DFT-r2SCAN gives AlPtMg [P4/nmm] a magnetic moment of 0.00 μB per formula unit.
DFT-PBE gives TiCoGa [Pnma] a total magnetic moment of 0.00 μB per formula unit.
DFT-r2SCAN predicts that Sr4GeTe2 [I-42d] has a magnetic moment of 0.00 μB per formula unit.
DFT-HSE06 gives Ni3In3Co4 [P3m1] (remark: doubtful: it relaxed to a cell whose proportions differ from the given one's by over 8%; another spin order may be lower) a total magnetic moment of 10.55 μB per formula unit.
DFT-PBE predicts that SiBPO6 [Fdd2] has a total magnetic moment of 0.00 μB/formula unit.
DFT-HSE06 predicts that Ba2CoIr3As4 [C222] (remark: another spin order may be lower) has a net magnetic moment of 1.08 μB per formula unit.
TASK gives ScMnSb2 [P-3m1] a magnetic moment of 4.10 μB per formula unit.
DFT-r2SCAN predicts that NiCo4La [Cmmm] has a magnetic moment per formula unit of 6.13 μB.
DFT-r2SCAN predicts that Ir5Mn [C2/m] has a net moment per formula unit of 0.00 μB.
DFT-PBEsol gives GaRu2Dy2Si3 [P2_1/m] (remark: 4f moments left out) a magnetic moment of 0.00 μB per formula unit.
DFT-PBEsol predicts that MgNa2GeO4 [I-4] has a magnetic moment of 0.00 μB/formula unit.
r²SCAN+U predicts that Co2Tl5Cl10 [P2] has a magnetic moment per formula unit of 5.00 μB.
DFT-HSE06 predicts that LiSbF6 [R-3] has a magnetic moment of 0.00 μB per formula unit.
DFT-r2SCAN predicts that Al4CuNi [P4/mmm] has a total magnetic moment of 0.00 μB per formula unit.
DFT-PBEsol predicts that Al10Ni16CsTe2 [P4/mmm] has a magnetic moment per formula unit of 0.00 μB.
DFT-HSE06 predicts that L12 TiCo3 [Pm-3m] (remark: doubtful) has a magnetic moment per formula unit of 2.89 μB.
DFT-r2SCAN predicts that Ni2SrBaO6 [Fm-3m] (remark: doubtful; another spin order may be lower) has a total spin moment of 2.82 μB per formula unit.
DFT-r2SCAN gives BeHg2Te3 [Cc] a magnetic moment of 0.00 μB per formula unit.
DFT-r2SCAN gives VSiC2 [P-4m2] (remark: another spin order may be lower) a magnetic moment of 0.99 μB per formula unit.
DFT-r2SCAN predicts that MAX-phase Nb2GeC has a total magnetic moment of 0.00 μB/formula unit.
DFT-r2SCAN gives triclinic NbBiO4 a net magnetic moment of 0.00 μB per formula unit.
r²SCAN+U predicts that NiAg3F7 [C2/m] has a total spin moment per formula unit of 0.00 μB.
DFT-r2SCAN predicts that Au2PdLiO4 [C2/m] has a net moment per formula unit of 0.00 μB.
r²SCAN+U+rVV10 gives MnCH3PO3·H2O [Pmn21] a total magnetic moment per formula unit of 0.00 μB.
DFT-PBE gives Ta3Ca2AgO10 [P4/mmm] a magnetic moment of 0.00 μB/formula unit.
DFT-PBEsol gives Y2AlSi [Amm2] a total spin moment of 0.00 μB per formula unit.
DFT-r2SCAN predicts that PdLaSi2P [I4mm] has a total magnetization per formula unit of 0.00 μB.
r²SCANh gives Sr16Rh8Ta7AsO48 [I4/m] a total magnetic moment of 0.00 μB per formula unit.
DFT-r2SCAN predicts that AgPd2Hf [I4/mmm] has a net moment per formula unit of 0.00 μB.
DFT-PBEsol gives Ag2RhF8 [C2/m] (remark: other calculations of this phase find no net moment) a total magnetization per formula unit of 1.59 μB.
r²SCAN+rVV10 gives In2Cd3Te6 [C2] a net moment of 0.00 μB/formula unit.
DFT-r2SCAN predicts that Fe4CuV5 [P4/mmm] (remark: doubtful: it relaxed to a cell whose proportions differ from the given one's by over 8%) has a total magnetic moment of 0.10 μB per formula unit.